anti-Th3P4-type Nd4Bi3 by r2SCAN+rVV10 -> mean atoms-in-molecules (AIM) charge on Nd 1.27 e, mean atoms-in-molecules (AIM) charge on Bi -1.70 e
Ge3 La10 Sb3 in P-62m by r2SCAN -> calculated band gap including spin-orbit coupling 0.00 eV
orthorhombic yttrium chromite(121) slab, outermost layer O, subsurface 3 O, from the bulk band edges by r2SCAN+U -> surface ionisation energy 5.84 eV
Ag2BiCuAl4O12 in Immm by HSE06 -> calculated minimum direct energy gap 2.36 eV, mass density 6.83 g/cm3
hafnon (hafnium silicate), Ti_Hf-V_O pair by HSE06 (remark: some electrons of Ti_Hf–v_O(-3) may be the host's own) -> magnetic moment (q = -3) 1 μ_B
Eu1 Ru4 Sb12 in Im-3 by r2SCAN -> shear modulus μ 50.9 GPa, Young modulus 131 GPa, Poisson's coefficient ν 0.28, mass density 8.22 g/cm3, hydrostatic bulk modulus 101 GPa, universal anisotropy index A^U 0.34
Au2 Co1 Sn6 in P2_1/c by r2SCAN -> average QTAIM atomic volume of Co 14.4 Å³, average QTAIM atomic volume of Au 24.5 Å³, average QTAIM atomic volume of Sn 23.5 Å³
P1 Pd2 Si1 Sr1 in I4mm by PBEsol -> DOS within ~0.2 eV of EF 0.444 states/eV per atom
Co1 Fe2 Ni2 Pt3 in R3m by PET-OMat-S (machine-learned potential) -> G_Hill 81.92 GPa, VRH Young's modulus 216.5 GPa, elastic constant C11 352.0 GPa, elastic constant C12 149.5 GPa, elastic constant C13 121.4 GPa, elastic constant C33 333.7 GPa
Ag1 Ga1 Te4 Zn2 in I-42m by r2SCAN with spin–orbit coupling -> intrinsic a-axis conductivity per unit relaxation time (σa/τ) at T = 600 K 0.00010 ×10¹⁸ per Ω m s, intrinsic a-axis conductivity per unit relaxation time (σa/τ) at T = 900 K 0.0058 ×10¹⁸ per Ω m s, intrinsic c-axis conductivity normalised by the relaxation time τ at 600 K 0.00011 ×10¹⁸ per Ω m s, intrinsic c-axis conductivity normalised by the relaxation time τ at 900 K 0.0058 ×10¹⁸ per Ω m s
Ba1 Cd1 Li2 Sb2 in C2/m by PET-OMAD-S+D3(BJ) (machine-learned potential) -> V/N 23.6 Å^3/atom
BaPtAl2 in R-3m by PET-OMat-S (machine-learned potential) -> minimum optical phonon frequency ω_min at the Γ point (imaginary modes negative) 58.54 1/cm
Bi2 Cs2 Mg1 Sr1 in P-4m2 by PBE0 -> minimum optical phonon frequency ω_min at the Γ point (imaginary modes negative) 39.05 1/cm
BaSr2GaO4F in I4/mcm, at 600 K by r2SCAN -> phonon frequency below which 50% of the heat is carried 57 1/cm, phonon frequency below which 90% of the heat is carried 245 1/cm
Ag2 Ca1 in P6/mmm by r2SCAN -> electric field gradient Vzz at Ca -0.22 ×10²¹ V/m², asymmetry parameter η of the Ca EFG tensor 0.00, absolute value of eQV_zz/h at the calcium nucleus 0.221 MHz, highest Ca NQR frequency 0.047 MHz, electric field gradient Vzz at Ag 7.31 ×10²¹ V/m², asymmetry parameter η of the Ag EFG tensor 0.00
La3 S6 Sb1 in Cmc2_1, V_La, site 8b at 0.19 0.4 0.08, in the growth that favours it most by r2SCAN+rVV10 with HSE06 band edges -> defect formation energy at the valence band maximum (q = -1) 3.32 eV, defect formation energy at the valence band maximum (q = -3) 4.64 eV
silver pyrosulfate in P-1 by r2SCAN -> electron mass 13° off the ab-plane normal 0.55 m_0, electron mass transverse to that direction 0.49 m_0
O2 Sn1 Zn1(001) slab in P-1, 22.2 Å film by LDA -> CBM depth below vacuum 4.06 eV
TlSeS in C2 by r2SCAN+rVV10 -> mass density 6.51 g/cm3, cohesive energy per atom 2.92 eV per atom
At1 O6 Ra1 Sc1 in P312 by r2SCAN -> energy above hull (E_hull) 57 meV/atom, mass density 6.15 g/cm3, formation energy with SOC -1.821 eV per atom
Pt1 Ta6 V1 in Pm-3 by r2SCAN -> g(EF) 0.82 per eV per atom
Ag2 Cs1 I3 in Immm by PBEsol -> harmonic mean of the directional hole effective masses 0.526 m_0, G_Hill 7.36 GPa, VRH Young's modulus 19.87 GPa, isotropic Poisson ratio (VRH) 0.350, longitudinal sound speed in the polycrystalline material 2.403 km s⁻¹
Sn3PbTe4 in Pm-3m by PBEsol -> PbTe–SnTe mixing energy (Fm-3m endmembers as reference) 5.313 meV/atom
ZrN on GaN(0001) by r2SCAN -> energy per unit interface area 0.66 J m⁻²